{"compound": "Cs3CrO4Cl", "space_group": "I4/mcm, no. 140", "method": "r²SCAN", "magnetic moment [μB/formula unit]": 0.00}
{"compound": "covellite CuS", "method": "r2SCAN0", "magnetic moment [μB/formula unit]": 0.00}
{"compound": "CsVO2", "space_group": "Cmce, no. 64", "method": "r²SCAN", "remark": "another spin order may be lower", "net magnetic moment [μB per formula unit]": 2.0}
{"compound": "Ca2TiMnO6", "space_group": "P4/mmm, no. 123", "method": "WC", "remark": "not the ground state", "magnetic moment [μB per formula unit]": 3.00}
{"compound": "Cr2GeC MAX phase", "space_group": "P6_3/mmc, no. 194", "method": "r²SCAN", "remark": "in its own antiferromagnetic order", "magnetic moment [μB per formula unit]": 0.00}
{"compound": "DyNi2O6", "space_group": "P-31m, no. 162", "method": "PBEsol+SOC", "remark": "another spin order may be lower", "total magnetic moment [μB per formula unit]": 5.83}
{"compound": "V2MoS5Te", "space_group": "P3m1, no. 156", "method": "PBEsol+SOC", "remark": "another spin order may be lower", "total spin moment [μB per formula unit]": 1.47}
{"compound": "BaCoF4", "space_group": "Cmc2_1, no. 36", "method": "PBE+U", "remark": "in its own antiferromagnetic order", "net moment [μB/formula unit]": 0.00}
{"compound": "TiPdIn", "space_group": "Cmcm, no. 63", "method": "r²SCAN", "net magnetic moment [μB per formula unit]": 0.00}
{"compound": "Ni5AuInCo", "space_group": "Immm, no. 71", "method": "BEEF-vdW", "remark": "another spin order may be lower", "net magnetic moment [μB/formula unit]": 3.63}
{"compound": "Zr2Fe3W", "space_group": "R-3m", "method": "PBEsol", "remark": "another spin order may be lower", "total spin moment [μB/formula unit]": 1.58}
{"compound": "Ti3Tl2B4", "space_group": "R-3m, no. 166", "method": "r²SCAN", "net magnetic moment per formula unit [μB]": 0.00}
{"compound": "Ga9Al7O24", "space_group": "R3, no. 146", "method": "r²SCAN", "net moment per formula unit [μB]": 0.00}
{"compound": "ZrV2Ga2", "space_group": "I4/mmm, no. 139", "method": "r²SCAN", "total magnetic moment per formula unit [μB]": 0.00}
{"compound": "Ni3Pd3Ge2As", "space_group": "P-62m, no. 189", "method": "LDA", "net magnetic moment [μB/formula unit]": 0.00}
{"compound": "La2CoAlO6", "space_group": "Fm-3m, no. 225", "method": "r2SCAN+U", "magnetic moment [μB/formula unit]": 0.00}
{"compound": "ScTiNi2Si2", "space_group": "P2_1/m, no. 11", "method": "r²SCAN", "magnetic moment per formula unit [μB]": 0.00}
{"compound": "L12 Pd3Au", "method": "r²SCAN", "remark": "the magnetic order is undecided", "net magnetic moment [μB per formula unit]": 0.8}
{"compound": "iseite (Mn2Mo3O8)", "method": "r2SCAN+rVV10", "magnetic moment [μB/formula unit]": 0.00}
{"compound": "PdCrSbO6", "space_group": "P4_2nm, no. 102", "method": "r²SCAN", "magnetic moment [μB/formula unit]": 0.00}
{"compound": "Ca2NiB6O12", "space_group": "R-3, no. 148", "method": "PBE+U", "remark": "another spin order may be lower", "total spin moment [μB per formula unit]": 2.00}
{"compound": "Co2P2O7", "space_group": "P2_1/c, no. 14", "method": "ωB97X", "remark": "other calculations of this phase find no net moment", "magnetic moment [μB per formula unit]": 6.00}
{"compound": "Ru4Co5", "space_group": "I4/mmm, no. 139", "method": "LDA", "total magnetic moment per formula unit [μB]": 0.00}
{"compound": "K3CoF6", "space_group": "Fm-3m", "method": "PBEsol", "remark": "other calculations of this phase find no net moment", "total magnetic moment [μB/formula unit]": 4.0}